[r²SCAN] Y4Rh (space group Pm): Y-4d N(EF) per eV per Y atom = 0.96, Rh-4d N(EF) per eV per Rh atom = 0.23
[r²SCAN] CaY2Pd (space group P4/mmm, tetragonal): Ca-3d N(EF) per eV per Ca atom = 0.56, Y-4d N(EF) per eV per Y atom = 0.97, Pd-4d N(EF) per eV per Pd atom = 0.21
[r²SCAN] CaNi3RhC (space group P6/mmm, hexagonal): Ca-3d N(EF) per eV per Ca atom = 0.12, Ni-3d N(EF) per eV per Ni atom = 0.57, Rh-4d N(EF) per eV per Rh atom = 1.09, C-2p N(EF) per eV per C atom = 0.31
[r²SCAN] Pd6ZnSi (space group I4/mmm, tetragonal): Pd-4d N(EF) per eV per Pd atom = 0.41, Zn-3d N(EF) per eV per Zn atom = 0.010, Si-3p N(EF) per eV per Si atom = 0.47
[r²SCAN] Ni6Cu2Ga (space group P42/mnm, tetragonal): Ni-3d N(EF) per eV per Ni atom = 1.08, Cu-3d N(EF) per eV per Cu atom = 0.21, Ga-4s N(EF) per eV per Ga atom = 0.081, Ga-4p N(EF) per eV per Ga atom = 0.18
[r2SCAN+rVV10] La4GeAsI2 (space group P2/m, monoclinic): La-5d N(EF) per eV per La atom = 0.78, La-4f N(EF) per eV per La atom = 0.099, Ge-4s N(EF) per eV per Ge atom = 0.002, Ge-4p N(EF) per eV per Ge atom = 0.078, As-4s N(EF) per eV per As atom = 0.001, As-4p N(EF) per eV per As atom = 0.040
[r²SCAN] Zr5Pb3 (space group P63/mcm): Zr-4d N(EF) per eV per Zr atom = 0.79, Pb-6s N(EF) per eV per Pb atom = 0.005, Pb-6p N(EF) per eV per Pb atom = 0.075
[r²SCAN] PtAgSn2 (space group P-3m1, trigonal): Pt-5d N(EF) per eV per Pt atom = 0.23, Ag-4d N(EF) per eV per Ag atom = 0.072, Sn-5s N(EF) per eV per Sn atom = 0.076, Sn-5p N(EF) per eV per Sn atom = 0.43